SrNi2(PO4)2·2H2O (C2/m) by r²SCAN+U → net magnetic moment 0.00 μB/formula unit
CuFeRu2O6 (C2/m) by r²SCAN+U → net magnetic moment 0.00 μB/formula unit
KPb2Cl5 (I4/mcm) by r²SCAN+rVV10 → net magnetic moment 0.00 μB/formula unit
CoCrSb (Pnma) by r²SCAN (remark: another spin order may be lower) → net magnetic moment 1.35 μB/formula unit